Simulation summary

formula	symmetry	functional	result
Ba3CaS4	P4/mmm	PET-OMat-S (machine-learned potential)	bulk elastic modulus 43 GPa
La4Rh2Ir	Fdd2	r2SCAN meta-GGA	average volume of lanthanum atoms by Bader partitioning 26.4 Å³; average volume of rhodium atoms by Bader partitioning 31.8 Å³; average volume of iridium atoms by Bader partitioning 30.7 Å³
InK₂LiMo₃O₁₂	P2₁	HSE06 hybrid DFT	calculated electronic band gap 5.30 eV
Fe₂Mn₃O₂₄P₆Sb	P1	r2SCAN+U	shortest P–O distance 1.48 angstrom; shortest Mn–O distance 1.88 angstrom; shortest Sb–O distance 1.92 angstrom; shortest Fe–O distance 2.00 angstrom
Ba₂CuPt₂	Immm	r2SCAN meta-GGA	ε′(633 nm) 0.55; optical dielectric constant (imaginary part, 633 nm) 12
HfPd7Ge2	I4/mmm	r2SCAN meta-GGA	ε′(633 nm) 13; optical dielectric constant (imaginary part, 633 nm) 31
CaPtIn5	P4/mmm	r2SCAN meta-GGA	electric field gradient (EFG) V_zz at calcium nuclei 0.51 ×10²¹ V/m²; electric field gradient asymmetry η at the calcium nucleus 0.00; Ca quadrupolar coupling constant C_Q (absolute value) 0.502 MHz; highest zero-field quadrupole resonance frequency of the Ca nuclei 0.108 MHz
Ga₄InSn	P6/mmm	r2SCAN meta-GGA	In 5s partial density of states at the Fermi level per eV per In atom 0.18; In 5p partial density of states at the Fermi level per eV per In atom 0.24; Ga 4s partial density of states at the Fermi level per eV per Ga atom 0.065; Ga 4p partial density of states at the Fermi level per eV per Ga atom 0.29; Sn 5s partial density of states at the Fermi level per eV per Sn atom 0.10; Sn 5p partial density of states at the Fermi level per eV per Sn atom 0.41